Calculated properties

We ran r2SCAN+rVV10 on Zn4S3Cl2 (I-4m2) and found that its shear modulus is 20 GPa and its Young's modulus is 52 GPa.

When Hf2ZrO3 (P-62m) is calculated with r²SCAN, the shear modulus is 136 GPa and the Young's modulus is 340 GPa.

When Au2O(SeO3)2 (Pba2) is calculated with r2SCAN+rVV10, the shear modulus is 17.5 GPa, the Young's modulus is 46.2 GPa, the Poisson ratio is 0.32, the density is 7.03 g/cm³, the hydrostatic bulk modulus is 36.6 GPa and the universal anisotropy index is 4.6.

When InSn2GeTe4 (P2/m) is calculated with r2SCAN+rVV10, the shear modulus is 25.0 GPa, the Young's modulus is 64.0 GPa, the Poisson ratio is 0.28, the density is 6.54 g/cm³, the hydrostatic bulk modulus is 49.2 GPa and the universal anisotropy index is 2.1.

When HfSnTe4 (Cmc2_1) is calculated with r2SCAN+rVV10, the shear modulus is 17.5 GPa, the Young's modulus is 42.9 GPa, the Poisson ratio is 0.23, the density is 7.05 g/cm³, the hydrostatic bulk modulus is 23.4 GPa and the universal anisotropy index is 0.98.

We ran r²SCAN on Ta2Fe3Pt4 (C2/m) and found that its shear modulus is 84.0 GPa, its Young's modulus is 225 GPa, its Poisson ratio is 0.34, its density is 16.4 g/cm³, its hydrostatic bulk modulus is 228 GPa and its universal anisotropy index is 1.5.

We ran r²SCAN on Mg3Ta2O8 (I4_1/a) and found that its shear modulus is 51 GPa and its Young's modulus is 135 GPa.

We ran r²SCAN on Sr3P14 (P2_1/c) and found that its shear modulus is 14.9 GPa, its Young's modulus is 37.2 GPa, its Poisson ratio is 0.25, its density is 2.85 g/cm³, its hydrostatic bulk modulus is 24.2 GPa and its universal anisotropy index is 0.37.

We ran r²SCAN on ScZrBi (P4/nmm) and found that its shear modulus is 32.7 GPa, its Young's modulus is 86.6 GPa, its Poisson ratio is 0.32, its density is 7.82 g/cm³, its hydrostatic bulk modulus is 79.9 GPa and its universal anisotropy index is 1.2.

We ran r²SCAN on Cr4GaGeC2 (P63/mmc) and found that its shear modulus is 86 GPa.

When CaBe2As2 (P-3m1) is calculated with r²SCAN, the shear modulus is 54.8 GPa, the Young's modulus is 132 GPa, the Poisson ratio is 0.21, the density is 3.92 g/cm³, the hydrostatic bulk modulus is 75.3 GPa and the universal anisotropy index is 0.43.

When Ge3SiO8 (P3_121) is calculated with r²SCAN, the shear modulus is 31 GPa and the Young's modulus is 75 GPa.

We ran r2SCAN+rVV10 on Y2MgSb4 (P-4m2) and found that its shear modulus is 32.5 GPa, its Young's modulus is 82.7 GPa, its Poisson ratio is 0.27, its density is 5.84 g/cm³, its hydrostatic bulk modulus is 57.8 GPa and its universal anisotropy index is 0.59.

When MgMnTiO4 (P4_322) is calculated with r2SCAN+U, the shear modulus is 65 GPa and the Young's modulus is 172 GPa.

When Bi17As2 (R3) is calculated with r2SCAN+rVV10, the shear modulus is 16 GPa and the Young's modulus is 42 GPa.

When Li2Mg2Ni2IrO8 (Cmm2) is calculated with r2SCAN+U, the shear modulus is 74 GPa and the Young's modulus is 186 GPa.

We ran r²SCAN on VMo2S4 (C2/m) and found that its shear modulus is 70.0 GPa, its Young's modulus is 170 GPa, its Poisson ratio is 0.21, its density is 5.32 g/cm³, its hydrostatic bulk modulus is 96.1 GPa and its universal anisotropy index is 0.32.

When Ta2VC3 (C2/m) is calculated with r²SCAN, the shear modulus is 219 GPa, the Young's modulus is 527 GPa, the Poisson ratio is 0.20, the density is 11.8 g/cm³, the hydrostatic bulk modulus is 296 GPa and the universal anisotropy index is 0.07.

When BaIr2B2 (I4/mmm) is calculated with r²SCAN, the shear modulus is 67.0 GPa, the Young's modulus is 167 GPa, the Poisson ratio is 0.25, the density is 10.2 g/cm³, the hydrostatic bulk modulus is 98.5 GPa and the universal anisotropy index is 2.6.

When LaTi11O20 (P-1) is calculated with r2SCAN+U, the shear modulus is 74.3 GPa, the Young's modulus is 192 GPa, the Poisson ratio is 0.29, the density is 4.60 g/cm³, the hydrostatic bulk modulus is 151 GPa and the universal anisotropy index is 0.41.

We ran r²SCAN on La5Mg4Al (P4/mmm) and found that its shear modulus is 21.4 GPa, its Young's modulus is 53.7 GPa, its Poisson ratio is 0.25, its density is 4.42 g/cm³, its hydrostatic bulk modulus is 36.0 GPa and its universal anisotropy index is 2.7.

We ran r²SCAN on SrFe4Sb12 (Im-3) and found that its shear modulus is 52 GPa.

We ran r2SCAN+rVV10 on CuTa2S4 (P3m1) and found that its shear modulus is 39.6 GPa, its Young's modulus is 101 GPa, its Poisson ratio is 0.27, its density is 7.47 g/cm³, its hydrostatic bulk modulus is 66.5 GPa and its universal anisotropy index is 3.6.

We ran r2SCAN+rVV10 on C13H20O2 (Cc) and found that its shear modulus is 6.2 GPa, its Young's modulus is 15.7 GPa, its Poisson ratio is 0.26, its density is 1.21 g/cm³, its hydrostatic bulk modulus is 10.6 GPa and its universal anisotropy index is 1.3.

We ran r2SCAN+U+rVV10 on Mn2Fe2O5 (P3m1) and found that its shear modulus is 43 GPa and its Young's modulus is 113 GPa.

When YMg5Rh6 (Cmmm) is calculated with r²SCAN, the shear modulus is 60.6 GPa, the Young's modulus is 156 GPa, the Poisson ratio is 0.29, the density is 7.34 g/cm³, the hydrostatic bulk modulus is 124 GPa and the universal anisotropy index is 0.10.

We ran r²SCAN on Hf8Sn (I4/mmm) and found that its shear modulus is 49.6 GPa, its Young's modulus is 128 GPa, its Poisson ratio is 0.30, its density is 12.9 g/cm³, its hydrostatic bulk modulus is 104 GPa and its universal anisotropy index is 2.6.

When Pd5GaI2 (I4/mmm) is calculated with r²SCAN, the shear modulus is 18 GPa and the Young's modulus is 43 GPa.

When LiMoO2 (R-3m) is calculated with r2SCAN+U, the shear modulus is 36.5 GPa, the Young's modulus is 97.8 GPa, the Poisson ratio is 0.34, the density is 5.51 g/cm³, the hydrostatic bulk modulus is 101 GPa and the universal anisotropy index is 1.8.

When HoRh6Ge4 (P-6m2) is calculated with r²SCAN, the shear modulus is 82 GPa and the Young's modulus is 217 GPa.

When Ba2SrU3N8 (R3m) is calculated with r²SCAN, the shear modulus is 32.3 GPa, the Young's modulus is 85.6 GPa, the Poisson ratio is 0.33, the density is 7.36 g/cm³, the hydrostatic bulk modulus is 73.0 GPa and the universal anisotropy index is 2.5.

When Cu3TeS3F (R3m) is calculated with r²SCAN, the shear modulus is 20.5 GPa, the Young's modulus is 55.9 GPa, the Poisson ratio is 0.36, the density is 4.87 g/cm³, the hydrostatic bulk modulus is 67.1 GPa and the universal anisotropy index is 1.6.